First-principles data

formula & space group & method & result \\
\hline
Pd$_{2}$Ni$_{3}$GeSi$_{3}$ & Amm2 & WC & volume of the conventional unit cell (18 atoms) 232.5 Å³; volume per atom 12.92 Å³ \\
ordered SrTe$_{0.25}$Se$_{0.75}$ & I4/mmm & PET-MAD-S 1.6+D3(BJ) (machine-learned potential) & cell volume (32 atoms) 1020 Å³ \\
ordered MgSe$_{0.5}$S$_{0.5}$ & P$\bar{4}$m2 & r²SCAN & cell volume V 97.72 Å³; number of atoms in the cell 4; volume per atom 24.43 Å³ \\
Ta$_{2}$TiMoP$_{4}$ & P3m1 & HSE & cell volume V 120.8 Å³; number of atoms in the cell 8 \\
C40 TaSi$_{2}$ & P6$_{4}$22 & WC & unit cell volume (Z = 3) 130.1 Å³ \\
NaCa$_{4}$AsO$_{3}$ & P$\bar{6}$m2 & MACE-MPA-0 (machine-learned potential) & volume of the unit cell 210.4 Å³; number of atoms in the cell 9 \\
Ga3AlN4 & Pmm2 & CHGNet 0.3.0 (machine-learned potential) & unit cell volume 91.30 Å³; number of formula units Z 1 \\
NaLiCr2F8 & Immm & GGA-PBEsol & conventional cell volume 284.0 Å³; number of formula units Z 2 \\